Ga4N3As [No. 25]
functional: r2SCAN meta-GGA
cell volume V (Z = 1): 109.3 Å³

Cd5S4Se [No. 44]
functional: r2SCAN meta-GGA
cell volume V: 522.1 Å³
number of formula units Z: 2

CsRbPb2Bi2 [Imm2]
functional: PET-OMAD-S (machine-learned potential)
cell volume V (12 atoms): 463.6 Å³

copper thorium selenide Cu2ThSe3 [No. 63]
functional: r2SCAN meta-GGA
cell volume V: 522.0 Å³
number of formula units Z: 4